Q: What does PET-MAD-S 1.6 (machine-learned potential) give for ordered Ge₀.₂Si₀.₈C in R3m?
A: The volume of the conventional unit cell (hexagonal axes, 30 atoms) is 319.9 Å³ and the volume per atom is 10.66 Å³.

Task: estimate the r²SCAN+rVV10 result for ordered Hg₀.₅Cd₀.₅O in C2/m.
Answer: volume of the conventional unit cell 120.2 Å³ and number of atoms in the cell 8

Q: What does DFT-r2SCAN give for BaO₆PbTi₂ in Fm-3m?
A: The volume of the conventional unit cell (Z = 4) is 498.6 Å³ and the volume per atom is 12.47 Å³.

Q: What does PET-MAD-S 1.6+D3(BJ) (machine-learned potential) give for Hg₂PbTe₃ in Cmc2₁?
A: The volume of the conventional unit cell is 913.8 Å³ and the number of formula units Z is 4.

Task: estimate the PBE+D3(BJ) result for S₄Se₂W₃ in Cm.
Answer: volume of the conventional unit cell 327.2 Å³, number of atoms in the cell 18 and volume per atom 18.18 Å³

Q: What does DFT-PBEsol give for chalcopyrite silver gallium selenide?
A: The volume of the conventional unit cell is 388.5 Å³ and the number of atoms in the cell is 16.

Task: estimate the DFT-r2SCAN result for LuNi3Si2 in P6/mmm.
Answer: volume of the conventional unit cell (6 atoms) 80.10 Å³

Task: estimate the DFT-r2SCAN result for magnesium antimonate in C2/m.
Answer: volume of the conventional unit cell 221.9 Å³ and number of atoms in the cell 18

Q: What does r²SCAN+SOC give for B19 IrW?
A: The volume of the conventional unit cell (4 atoms) is 59.48 Å³.

Q: What does PET-OMat-S (machine-learned potential) give for Ga₄Mn₃Ni₉ in P4/mmm?
A: The volume of the conventional unit cell is 190.2 Å³ and the number of atoms in the cell is 16.

Q: What does DFT-r2SCAN give for LaMg2Ni7B2 in R-3m?
A: The volume of the conventional unit cell (hexagonal axes, Z = 3) is 454.3 Å³.

Q: What does MACE-MPA-0 (machine-learned potential) give for yttrium oxide in R-3c?
A: The volume of the conventional unit cell (hexagonal axes) is 448.4 Å³ and the number of formula units Z is 6.

Task: estimate the SG4 result for CoHf₃Sb₂Sc₃ in P-62m.
Answer: volume of the conventional unit cell (Z = 1) 185.5 Å³

Task: estimate the MACE-MPA-0 (machine-learned potential) result for Cr₂CuPt₉ in P4/mmm.
Answer: volume of the conventional unit cell 179.4 Å³, number of atoms in the cell 12 and volume per atom 14.95 Å³

Task: estimate the DFT-PBEsol result for aluminum tantalate in P2₁/c.
Answer: volume of the conventional unit cell 242.4 Å³, number of formula units Z 4 and volume per atom 10.10 Å³

Task: estimate the r²SCAN+D3(BJ) result for NSnTi₂ in R3m.
Answer: volume of the conventional unit cell (hexagonal axes, Z = 3) 168.3 Å³